We ran GGA-PBEsol on Hg4TeSSe2 (Pm) and found that its volume of the unit cell (8 atoms) is 235.4 Å³ and its volume per atom is 29.43 Å³.
We ran r²SCAN on ZnLa2 (P4/mmm) and found that its volume of the unit cell (6 atoms) is 180.1 Å³.
We ran SevenNet-l3i5 (machine-learned potential) on Ag2Sb (Fm-3m) and found that its volume of the unit cell is 286.9 Å³, its number of formula units Z is 4 and its volume per atom is 23.90 Å³.
We ran r2SCAN+U on monoclinic ErNiO$_3$ and found that its volume of the unit cell (20 atoms) is 207.4 Å³ and its volume per atom is 10.37 Å³.
We ran GGA-PBE on Ti3MoSi4 (Pm) and found that its volume of the unit cell (8 atoms) is 117.4 Å³ and its volume per atom is 14.68 Å³.
We ran HSE on cadmium zinc oxide (Cd$_2$ZnO$_3$) (Cc) and found that its volume of the unit cell (24 atoms) is 352.4 Å³.
When thallium aluminum antimonide (TlAlSb$_2$) (P-4m2) is calculated with GGA-PBEsol, the volume of the unit cell is 131.2 Å³, the number of atoms in the cell is 4 and the volume per atom is 32.80 Å³.
When CsICl (I4/mmm) is calculated with r2SCAN+rVV10, the volume of the unit cell is 525.0 Å³, the number of atoms in the cell is 12 and the volume per atom is 43.75 Å³.